Simulation summary

Within vdW-DF-cx, wurtzite ZnO in P63mc is found to have a unit cell volume (4 atoms) of 47.52 Å³.
Within r2SCAN, ordered ScRhTe0.25S0.75 in #215 is found to have a unit cell volume of 216.9 Å³ and a number of atoms in the cell of 12.